First-principles data

LaCu₂GaSn (P4/nmm, #129) was studied in DFT (r2SCAN), where its colour CIELAB (L*) equals 74, its colour CIELAB (a*) equals 0.00, its colour CIELAB (b*) equals 2 and its colour CIELAB (C*) equals 2.
Within DFT (r2SCAN), ScRu₂Si (Cmcm, #63) is found to have a colour CIELAB (L*) of 76, a colour CIELAB (a*) of -1, a colour CIELAB (b*) of 0.00 and a colour CIELAB (C*) of 1.
SrLaMg2Ni (P4/mmm) was studied in DFT (r2SCAN), where its colour CIELAB (L*) equals 75, its colour CIELAB (a*) equals 1, its colour CIELAB (b*) equals 0.00 and its colour CIELAB (C*) equals 2.
Within DFT (r2SCAN), Sc₂Pd₉Cu (P4/mmm, #123) is found to have a colour CIELAB (L*) of 80, a colour CIELAB (a*) of -6, a colour CIELAB (b*) of -6 and a colour CIELAB (C*) of 8.